First-principles data

According to PBE, LaNiP (lanthanum nickel phosphide) in P6₃/mmc, #194 has a unit-cell volume (12 atoms) of 230.0 Å³ and a volume per atom of 19.17 Å³. According to r2SCAN, intermetallic Cr₂Fe in Fmmm, #69 has a unit-cell volume of 135.3 Å³, a number of formula units Z of 4 and a volume per atom of 11.28 Å³. At the r2SCAN level, BaTaO₃ (barium tantalum oxide) in Pm3̄m, #221 shows a unit-cell volume (5 atoms) of 68.71 Å³. According to r2SCAN, PtHgGa in P4/nmm has a unit-cell volume (Z = 2) of 118.6 Å³ and a volume per atom of 19.77 Å³. According to PET-OMat-S (machine-learned potential), Ti3Pt3Ga2B in Amm2 has a unit-cell volume of 264.1 Å³ and a number of formula units Z of 2. According to PBEsol, Fr3At2IBr3Cl3 in Cm has a unit-cell volume (24 atoms) of 918.8 Å³. At the r2SCAN level, Al₃S₄ (aluminum sulfide) in Fd3̄m, #227 shows a unit-cell volume (56 atoms) of 1008 Å³. According to r2SCAN, TbMnSi (terbium manganese silicide) in P4/nmm, #129 has a unit-cell volume (Z = 2) of 116.3 Å³. According to PBE, GdRh2Be2 in P-3m1 has a unit-cell volume (Z = 1) of 81.00 Å³. At the PBEsol level, NaF₅ (sodium fluoride) in I4₁/amd, #141 shows a unit-cell volume of 317.6 Å³, a number of atoms in the cell of 24 and a volume per atom of 13.23 Å³. At the r²SCAN+rVV10 level, CsLaSeS in P3m1, #156 shows a unit-cell volume (Z = 1) of 136.8 Å³ and a volume per atom of 34.21 Å³. At the MACE-MPA-0 (machine-learned potential) level, CdZnSn₂Sb₄ (cadmium zinc tin antimonide) in I4̄, #82 shows a unit-cell volume of 545.0 Å³ and a number of formula units Z of 2. According to r2SCAN, Sr₂Bi₂O₇ (strontium bismuth oxide) in Fd3̄m, #227 has a unit-cell volume (Z = 8) of 1342 Å³. At the rVV10 level, C8H6N2O2Te4 in P-1 shows a unit-cell volume (22 atoms) of 322.1 Å³. At the LDA level, HfTiSe₂S₂ in P3m1, #156 shows a unit-cell volume of 123.1 Å³ and a number of formula units Z of 1. According to PBE, CdCSe₃ in R3̄c, #167 has a unit-cell volume (hexagonal axes, 30 atoms) of 738.8 Å³ and a volume per atom of 24.63 Å³. According to r2SCAN, Sc2Ir in Fd-3m has a unit-cell volume (Z = 32) of 1847 Å³. At the rVV10 level, Ta₄Se₃S₅ in Cm, #8 shows a unit-cell volume of 516.2 Å³ and a number of formula units Z of 2. According to PBE, intermetallic Ni₂Cu₃ in C2/m, #12 has a unit-cell volume (Z = 2) of 115.1 Å³. At the PET-OMat-S+D3(BJ) (machine-learned potential) level, Sb₂Te₃ in R3̄m, #166 shows a unit-cell volume (hexagonal axes, 15 atoms) of 479.5 Å³. At the HSEsol level, MgZn₂Ge₃As₆ in C2, #5 shows a unit-cell volume of 545.5 Å³ and a number of formula units Z of 2. At the HSE12 level, intermetallic ZrCu₄Zn in F4̄3m, #216 shows a unit-cell volume of 333.8 Å³ and a number of atoms in the cell of 24. According to r²SCAN+rVV10, NaPb₄S₅ (sodium lead sulfide) in Immm, #71 has a unit-cell volume of 497.0 Å³, a number of atoms in the cell of 20 and a volume per atom of 24.85 Å³. According to r2SCAN, Ra₃RuO₇ (radium ruthenium oxide) in P4/mbm, #127 has a unit-cell volume of 366.7 Å³ and a number of formula units Z of 2.